At the r2SCAN level, CuSi2 [P4/mmm, tetragonal] shows a volume of the unit cell (Z = 1) of 41.80 Å³. According to PBEsol, Ni5CdP [P4/mmm, tetragonal] has a volume of the unit cell of 83.67 Å³, a number of formula units Z of 1 and a volume per atom of 11.95 Å³. At the PET-MAD-S 1.6+D3(BJ) (machine-learned potential) level, Al5Sb4As [I-4] shows a volume of the unit cell of 553.2 Å³ and a number of formula units Z of 2. According to MACE-MPA-0 (machine-learned potential), Ba3Zr2SnO9 [P4/mmm, tetragonal] has a volume of the unit cell (15 atoms) of 227.9 Å³ and a volume per atom of 15.19 Å³. According to r2SCAN+rVV10, NaH2PO2 [C2/m, monoclinic] has a volume of the unit cell (Z = 4) of 337.7 Å³. According to r2SCAN+D3(BJ), ZrO2 [P42/nmc] has a volume of the unit cell (6 atoms) of 67.15 Å³ and a volume per atom of 11.19 Å³. At the r2SCAN+U level, MnTi2Cl6 [P-31m] shows a volume of the unit cell (Z = 1) of 219.6 Å³. At the r2SCAN+rVV10 level, Hg3ZnS4 [I-42m, tetragonal] shows a volume of the unit cell of 381.3 Å³ and a number of formula units Z of 2. According to r2SCAN+U+rVV10, Na5TiCl8 [Cmmm, orthorhombic] has a volume of the unit cell of 671.4 Å³, a number of atoms in the cell of 28 and a volume per atom of 23.98 Å³. According to r2SCAN+D3(BJ), ordered Ga0.8Al0.2P [Imm2, orthorhombic] has a volume of the unit cell (20 atoms) of 401.1 Å³ and a volume per atom of 20.05 Å³. According to r2SCAN, PtCu [I41/amd, tetragonal] has a volume of the unit cell of 108.7 Å³ and a number of formula units Z of 4. At the r2SCAN level, Ir2Sn3 [C2/c, monoclinic] shows a volume of the unit cell of 435.2 Å³ and a number of atoms in the cell of 20. According to PBEsol, In2GaAlS6 [Cm] has a volume of the unit cell of 435.9 Å³ and a number of atoms in the cell of 20. At the LDA level, B2 PtAl shows a volume of the unit cell (Z = 1) of 28.03 Å³. According to r2SCAN+SOC, Mo4Al3Pt [Cmm2] has a volume of the unit cell of 242.9 Å³ and a number of formula units Z of 2. According to PBEsol, strontium gallium tantalate [C2/m, monoclinic] has a volume of the unit cell of 244.5 Å³, a number of atoms in the cell of 20 and a volume per atom of 12.22 Å³. According to GFN1-xTB (tight binding), ordered In0.5Ga0.5N [Cm, monoclinic] has a volume of the unit cell (24 atoms) of 357.0 Å³ and a volume per atom of 14.87 Å³. At the MACE-MPA-0 (machine-learned potential) level, W2MoPt [Pmmm, orthorhombic] shows a volume of the unit cell (4 atoms) of 63.08 Å³. At the PBEsol level, FePt2Cu [Pmmm] shows a volume of the unit cell (4 atoms) of 53.94 Å³. At the r2SCAN+rVV10 level, GaAlNSb [R3m, rhombohedral] shows a volume of the unit cell (hexagonal axes) of 222.1 Å³ and a number of atoms in the cell of 12. At the PBEsol level, Fe3Co2 [Fmmm, orthorhombic] shows a volume of the unit cell (Z = 4) of 219.1 Å³. At the PBEsol level, ordered Zr0.5Ti0.5GeSi [C2, monoclinic] shows a volume of the unit cell (12 atoms) of 190.0 Å³. According to EAM (force field), Fe7Co5PtNi [P4mm, tetragonal] has a volume of the unit cell (14 atoms) of 160.6 Å³. At the PET-OMat-S+D3(BJ) (machine-learned potential) level, ordered Cd0.25Mg0.75S [P3m1, trigonal] shows a volume of the unit cell of 183.7 Å³, a number of atoms in the cell of 8 and a volume per atom of 22.96 Å³.